PdAs2F12 [P-1, #2] | r²SCAN+rVV10 | mean Bader charge (Pd): 1.43 e | mean Bader charge (As): 3.25 e | mean Bader charge (F): -0.66 e
melt-quenched amorphous 43.9In2O3·36GeO2·20.1ZrO2 | r²SCAN+rVV10 (remark: a learned potential made the glass) | density: 6.08 g/cm³
Hf2Sc3MgN6 [C2/m, #12] | r²SCAN | reflectance (450 nm): 25 % | reflectance (550 nm): 15 % | reflectance (633 nm): 9 % | reflectance (650 nm): 8 %
Zr2SnN [R-3m] | r²SCAN | density of states within about 0.2 eV of the Fermi level: 0.468 states/eV per atom | mean Fermi velocity: 5.985 10⁵ m/s
TeSe2 [C2, #5], evaluated at temperature T = 300 K | r²SCAN+rVV10 | frequency below which heat is carried (50%): 35 cm-1 | frequency below which heat is carried (90%): 65 cm-1
elpasolite BiNaCs2F6 [Fm-3m, #225] | r²SCAN | vibrational free energy (50 K): 28 meV/atom | vibrational free energy (100 K): 22 meV/atom | vibrational free energy (200 K): -2 meV/atom | vibrational free energy (298 K): -36 meV/atom | vibrational free energy (600 K): -186 meV/atom | vibrational free energy (1000 K): -443 meV/atom
HfS [I41md], -3% biaxial strain in the (001) plane, other dimensions held | PBEsol | lowest optical phonon at the zone centre (negative if imaginary): 136.7 cm⁻¹
PtSc3C4 [Immm, #71] | r²SCAN | unscreened plasma energy of free electrons: 2.83 eV | least unscreened plasma energy over polarisations: 1.53 eV | lowest plasmon: 12.62 eV | sunlight absorbed by an opaque piece: 55 % | daylight through a 10 nm film: 29 % | width of hyperbolic range: 0.16 eV
Ag2 Ga2 Se1 Te3 [C2, No. 5], Tb substituting for Ag, at the chemical potential limit most favorable to the defect | r²SCAN+rVV10 with HSE06 band edges (remark: further charges may be stable) | formation energy with Fermi level in mid gap: 2.73 eV
Rb2SrSn2Te4 [C2/m] | r²SCAN+rVV10 | quadrupole coupling size (Sr): 9.70 MHz | highest NQR line (Sr): 1.53 MHz | field gradient Vzz (Sn): -8.57 ×10²¹ V/m² | field gradient's asymmetry (Sn): 0.26
NbRhIrZn [I-4m2] | r²SCAN | field gradient Vzz (Zn): -0.11 ×10²¹ V/m² | field gradient's asymmetry (Zn): 0.00 | quadrupole coupling size (Zn): 0.328 MHz
Zn3TeSe2 [Cc, #9], N_{Se} defect, 4a site, fractional coordinates 0.39, 0.25, 0.63, growth limit where the defect forms most readily | r²SCAN+rVV10 with HSE06 band edges | formation energy with Fermi level at valence band top (charge 0): 2.47 eV | formation energy with Fermi level at valence band top (charge -1): 2.53 eV
VCrO3 [P-1, #2] | r²SCAN+U | hole mass (at 12° from a): 6.8 m_e | hole mass (at 12° from the normal to the ab plane): 17 m_e | hole mass (at 21° from the normal to the ac plane): 47 m_e
Tc2MgBa3O9 [P-3m1, #164] | r²SCAN | theoretical band gap: 0.07 eV
αII-VO5P, hole carriers | r²SCAN with spin–orbit coupling | highest power factor over relaxation time (300 K): 7.3 ×10¹⁰ W/(m K² s) | highest power factor over relaxation time (600 K): 21 ×10¹⁰ W/(m K² s) | highest power factor over relaxation time (900 K): 34 ×10¹⁰ W/(m K² s)
In2CCl2 [P-3m1] | PET-MAD-S 1.6 (machine-learned potential) | lowest optical phonon at the zone centre (negative if imaginary): 76.53 cm⁻¹
Al2GaPtSc3Ge2 [Amm2, #38] | r²SCAN | field gradient Vzz (Ga): -5.25 ×10²¹ V/m² | field gradient's asymmetry (Ga): 0.31 | quadrupole coupling size (Ga): 21.7 MHz | highest NQR line (Ga): 11.0 MHz | field gradient Vzz (Al): -1.95 ×10²¹ V/m² | field gradient's asymmetry (Al): 0.53
RhNaS2 [P-3m1, #164], H_{i} defect | r²SCAN, against HSE06's band edges | defect's donor level, below the conduction-band bottom: 0.88 eV | defect's acceptor level, above the valence-band top: 1.59 eV | defect's deepest level, from the nearer band edge: 0.88 eV | formation energy of interstitial H⁺ at the valence-band top, from H2 gas: 0.85 eV
AlSr2Si [Amm2, #38] | r²SCAN | nearest neighbours (Al–Si): 2.58 Å | nearest neighbours (Sr–Si): 3.33 Å | nearest neighbours (Sr–Al): 3.36 Å
Au2CuMg4 [R-3m, #166] | r²SCAN | elastic constant (C11): 124 GPa | elastic constant (C12): 58.2 GPa | elastic constant (C13): 43.3 GPa | elastic constant (C33): 122 GPa | elastic constant (C44): 30.6 GPa | elastic constant (C14): -7.7 GPa
ReMgPb2O6 [Fm-3m, #225] | r²SCAN | net moment: 0.10 μB/atom
ScY3Sb2 [Ibam, #72] | r²SCAN+rVV10 | volume: 26.8 Å³/atom
Na2KP3O9 (001) [P-1, #2], O-terminated, with 2 O beneath | r²SCAN | tensile surface stress averaged over directions: 0.3 N/m
K2NiF4-type AlNdCaO4 [I4mm, #107] | HSE06 | static permittivity: 19.7; vs experimental value: AlNdCaO4 (I4/mmm): static permittivity = 18.2 (ceramic, microwave frequency (GHz))
Y5Zn2Bi [I4/mcm] | r²SCAN | electrons outside the atoms per formula unit: 0.27
GaCsO2 [Cmce, #64] | r²SCAN | theoretical band gap: 3.76 eV
HfNBr [P4/nmm, #129] | DD-PBE0 | theoretical smallest direct gap: 3.875 eV
KThO5As [C2/c, #15] | r²SCAN | electron mass (at 2° from the normal to the bc plane): 0.50 m_e | electron mass (along b): 0.52 m_e | electron mass (at 2° from c): 0.63 m_e
CaI2 (0001)/GdNbO4 (22-1) heterojunction | r²SCAN+rVV10 with HSE06 band edges (remark: 4f levels left out) | valence offset (film less substrate): 1.17 eV | conduction offset (film less substrate): 0.263 eV
SnFeMnV [F-43m, #216] | r²SCAN (remark: doubtful: a missing or small moment may come from starting with too little spin, or none) | lowest optical phonon at the zone centre (negative if imaginary): 182.3 cm⁻¹
V (110)/TiN (110) (rock salt structure) interface | r²SCAN+rVV10 | work of separation: 4.47 J/m² | work of adhesion (at most twice the metal's surface energy): 4.47 J/m² | contact angle: 58.1 degrees | spacing: 1.40 Å
La8As3Te4S [R-3m, #166] | r²SCAN+rVV10 | resistivity times mean free path along worst axis: 40.4 ×10⁻¹⁶ Ω m²